## tetragonal In<sub>4</sub>GeBi<sub>2</sub>S (I-42m)
PET-MAD-S 1.6 (machine-learned potential) results
shear modulus (Hill average): 18.47 GPa
Young's modulus (Hill average): 48.30 GPa
elastic constant C11: 57.58 GPa
elastic constant C12: 33.72 GPa
elastic constant C13: 34.30 GPa
elastic constant C33: 57.06 GPa

## triclinic strontium pyrovanadate (Sr<sub>2</sub>V<sub>2</sub>O<sub>7</sub>) (P-1), at 600 K
DFT-r2SCAN results
frequency below which heat is carried (50%): 50 cm-1
frequency below which heat is carried (90%): 411 cm-1

## orthorhombic Sr<sub>3</sub>ThTe<sub>7</sub> (strontium thorium telluride) (Imm2)
r²SCAN+rVV10 results
volume: 35 Å³/atom

## VAgAl (P4/nmm)
DFT-r2SCAN results
unscreened plasma energy of free electrons: 4.60 eV
least unscreened plasma energy over polarisations: 1.64 eV
lowest plasmon: 16.31 eV
sunlight absorbed by an opaque piece: 43 %
daylight through a 10 nm film: 21 %
width of hyperbolic range: 0.47 eV

## LaMoN3 (P4mm)
DFT-r2SCAN results
volume: 14 Å³/atom

## trigonal AgAlP<sub>2</sub>S<sub>6</sub> (P-31c)
DFT-HSE06 results
computed least direct gap: 3.04 eV

## orthorhombic hafnium oxide (HfO<sub>2</sub>) (Pmn2<sub>1</sub>), at 300 K
DFT-r2SCAN results
lattice thermal conductivity: 13 W/(m K)
isotopically pure lattice thermal conductivity: 13 W/(m K)
lattice thermal conductivity in 100 nm grains: 7.7 W/(m K)
lattice thermal diffusivity: 4.7 mm²/s
isochoric heat capacity: 2.81 MJ/(m³ K)
heat capacity weighted anharmonic linewidth percent of frequency: 2.0
measured: HfO2 (phase not stated): thermal conductivity = 1.73 W/(m K) (ceramic)

## Ti5ON4 (R-3m)
DFT-r2SCAN results
net magnetic moment: 0.0 μB/atom

## monoclinic CaBiTe<sub>3</sub> (calcium bismuth telluride) (C2/m)
PET-OMAD-S (machine-learned potential) results
remark: doubtful: it relaxed to a cell whose proportions differ from the given one's by over 8%; without LO-TO splitting
highest zone-center phonon frequency: 157 cm-1

## rhombohedral Sn<sub>2</sub>Ge<sub>3</sub>S<sub>2</sub>Se<sub>3</sub> (R3m), at 0.5 GPa
PET-OMat-S (machine-learned potential) results
lowest optical phonon at the zone centre (negative if imaginary): 35.29 cm⁻¹

## monoclinic YThB<sub>5</sub> (yttrium thorium boride) (C2/c), (100) face
DFT-r2SCAN results
work function: 4.6 eV

## Tb5Si3B (P63/mcm), (0001) surface, ending in Tb3Si3 over Tb2B and, on the other side, ending in Tb2B over Tb3Si3
DFT-r2SCAN results
mean surface energy: 1.17 J/m²
mean tensile surface stress averaged over directions: -0.4 N/m